Compound, Space group, Theory, Electronic heat capacity coefficient γ [mJ/(mol K²)]
Ni2AgCu3, P4/mmm, PBEsol+DMFT, 16.380